First-principles data

At the r2SCAN+rVV10 level, Si(OH)4 in I-4 shows a magnetization M of 0.00 μ_B/atom. At the r²SCAN level, hexagonal AcTe in P6₃/mmc, #194 shows a ρ of 7.73 g cm⁻³, an energy relative to competing phases of 24 meV per atom, an E_coh of 4.63 eV/atom and a density of states at the Fermi level of 0.39 per eV per atom. At the r2SCAN+U level, NaMoO3 in Pm-3m shows a ρ of 4.76 g cm⁻³, an energy relative to competing phases of 80 meV per atom and a density of states at the Fermi level of 0.21 per eV per atom. According to r²SCAN, orthorhombic Hf₃Ni₄Be₂Si₂ in Immm, #71 has a ρ of 9.67 g cm⁻³, an E_coh of 5.59 eV/atom and a density of states at the Fermi level of 0.43 per eV per atom. According to r²SCAN, LiIn2SbO6 in Pc has an atomic volume of 12.1 Å3/atom. At the r2SCAN+rVV10 level, monoclinic Cu₂Mn₃O₈ in C2/m, #12 shows a magnetization M of 0.00 μ_B/atom. At the r²SCAN level, CuAl2-type FeGe₂ shows a maximum local magnetic moment of 2.08 μB, a saturation magnetic polarisation Js of 0.00 T, an unsigned degree of spin polarisation at EF of 0.0 % and an energy gain of the FM state over the most stable alternative spin configuration of -68 meV per magnetic atom. When it is measured, the ordered moment is 1 μB (for Fe, 4.2 K, approximate). At the PBE+D3(BJ) level, an atomically thin sheet of rhombohedral MoSTe in R3m, #160 (2L) shows a cleavage energy of 0.80 J/m².